Computed values

* FeRh2Zn (space group No. 123): r²SCAN energy of formation -0.4 eV per atom
* NH4CuPO4·H2O (space group No. 31): r²SCAN+rVV10 energy of formation -1.2 eV per atom